First-principles data

Ca$_2$Os$_2$SiGeC in Cm was studied in PET-OMat-S (machine-learned potential), where its atomic volume equals 18 A^3/atom. Within r2SCAN, PtB (platinum monoboride) in P-1 is found to have a bulk elastic modulus of 228 GPa. Within r2SCAN, WCr$_2$Pt$_8$ in Immm is found to have a D(E$_F$) with spin-orbit interaction of 0.52 per eV per atom and an atomisation energy per atom including spin-orbit effects of 5.32 eV atom⁻¹. Ta$_2$Rh$_3$Pt$_4$ in C2/m was studied in r2SCAN, where its C46 equals 3.6 GPa.